First-principles data

monoclinic Zn2SnSiN4 (Pc, no. 7) by r2SCAN+rVV10 -> calculated band gap 2.0 eV